{"formula": "CdAlSbTe", "sg": "R3m, No. 160", "case": "fluorine dopant on a tellurium site", "xc": "HSE06 hybrid DFT", "transition level ε(-1/+1) measured from the VBM [eV]": 1.00, "transition level ε(-1/+1) measured down from the CBM [eV]": 0.78}
{"formula": "MnPdAu", "sg": "Cm", "xc": "r2SCAN meta-GGA", "N(EF) including spin-orbit coupling [per eV per atom]": 0.31}
{"formula": "Pd3Sn7", "sg": "Im-3m, No. 229", "xc": "mBEEF", "formation energy from the elements [eV atom⁻¹]": -0.3}
{"formula": "Li2U4W4O25", "sg": "C2/c", "xc": "r²SCAN shifted to the HSE06 gap", "direct-transition absorption onset at α = 1 × 10⁴ cm⁻¹ [eV]": 4.00, "calculated offset of the absorption onset above the band gap [eV]": 0.12, "direct-transition absorption onset at α = 10 × 10⁴ cm⁻¹ [eV]": 4.33, "direct optical absorption coefficient α at λ = 589 nm [per μm]": 0.00, "limiting efficiency of a 0.5-micrometre-thick solar cell based on the direct absorption spectrum [%]": 0.0}
{"formula": "AgBiOF2", "sg": "Cmcm", "xc": "r2SCAN meta-GGA", "4d orbital population per Ag atom (occupied states)": 9.9, "DOS-weighted average of E − E_VBM over occupied Ag 4d states [eV]": -1.98, "6s orbital population per Bi atom (occupied states)": 1.8, "DOS-weighted average of E − E_VBM over occupied Bi 6s states [eV]": -8.90, "6p orbital population per Bi atom (occupied states)": 1.2, "DOS-weighted average of E − E_VBM over occupied Bi 6p states [eV]": -4.88}
{"formula": "(100) Cu3Au-type Mg3In surface", "case": "top layer 2 Mg, then MgIn", "xc": "r2SCAN meta-GGA", "WF [eV]": 3.8}
{"formula": "MnCoRhSi", "sg": "F-43m, No. 216", "xc": "DFT (PBEsol)", "lowest principal resistivity ρ_min at 300 K (phonon scattering only) [μΩ·cm]": 13.11, "mean current spin polarization ⟨P⟩ (e-ph scattering only) [%]": 100, "magnitude of the average transport spin polarization (electron–phonon scattering only) [%]": 100, "highest spin polarisation of the phonon-limited conductivity along any direction [%]": 100}
{"formula": "ScMoAl", "sg": "Imma, No. 74", "xc": "r2SCAN meta-GGA", "shortest Mo–Mo bond length [Å]": 2.60, "shortest Al–Al bond length [Å]": 2.68, "Sc–Al nearest-neighbor distance [Å]": 3.06}
{"formula": "Cu3Au(111) on top of HfO2(001) (baddeleyite structure)", "xc": "r²SCAN+rVV10", "remark": "this method failed a lab check: a work of adhesion's change between two substrates", "interfacial cleavage energy [J/m^2]": 0.92, "work of adhesion Wad (at most 2γ_metal) [J/m^2]": 0.92, "Young's contact angle [deg]": 116}
{"formula": "Ta3WIr4", "sg": "Pmmm, No. 47", "case": "platinum dopant on an iridium site (next to 4 Ir, 6 Ta and 2 W), 1 in 16", "xc": "r²SCAN+SOC", "remark": "doubtful: it includes the strain energy of another functional's geometry", "substitution energy E_sub [eV]": -0.1}
{"formula": "BiMgAuTe3", "sg": "P21/m, No. 11", "xc": "r²SCAN+rVV10", "second-order elastic constant C11 [GPa]": 53.8, "second-order elastic constant C12 [GPa]": 29.0, "second-order elastic constant C13 [GPa]": 13.3, "second-order elastic constant C22 [GPa]": 72.1, "second-order elastic constant C23 [GPa]": 19.3, "second-order elastic constant C33 [GPa]": 70.2}
{"formula": "Si (silicon)", "xc": "r2SCAN meta-GGA", "centre wavenumber of the strongest Raman band [cm⁻¹]": 519, "percentage of the total Raman spectral area in the strongest line": 100, "Raman scattering efficiency of the most intense mode [×10⁻⁹ per cm per sr]": 5000, "spectrally integrated Raman efficiency (all bands) [×10⁻⁹ per cm per sr]": 5000, "average electronic contribution to the dielectric constant": 11.71, "expt.": "electronic permittivity = 12 (diamond)"}
{"formula": "CVMo", "sg": "P3m1", "case": "1 + 1 superlattice", "xc": "DFT (PBEsol)", "cell volume per atom [A^3/atom]": 11}
{"formula": "K3TlBr4", "sg": "Pm-3m, No. 221", "xc": "DFT-LDA", "calculated VBM–CBM gap [eV]": 2.4}
{"formula": "Ti3WRh2", "sg": "P4/mmm", "xc": "r2SCAN meta-GGA", "remark": "metallic, and in good metals electrons carry most of the heat", "bulk/shear modulus ratio": 2.92, "longitudinal wave speed cL [km s⁻¹]": 5.51, "transverse speed of sound [km s⁻¹]": 2.67, "Debye velocity [km s⁻¹]": 3.00, "Debye temperature [K]": 362, "κph,min [W/(m·K)]": 0.99}
{"formula": "BaCaNiF7", "sg": "P21/c, No. 14", "xc": "r²SCAN+U", "5p orbital population per Ba atom (occupied states)": 6.0, "DOS-weighted average of E − E_VBM over occupied Ba 5p states [eV]": -8.97, "3d orbital population per Ni atom (occupied states)": 7.9, "DOS-weighted average of E − E_VBM over occupied Ni 3d states [eV]": -3.05, "2p orbital population per F atom (occupied states)": 5.7, "DOS-weighted average of E − E_VBM over occupied F 2p states [eV]": -2.17}